compound, space group, functional, remark, energy difference ΔE with respect to the I4̄m2 ordered configuration [meV per atom]
lanthanum palladium platinum germanide LaPdPtGe₂, C2, r²SCAN+SOC, doubtful: it includes the strain energy of another functional's geometry, -1.441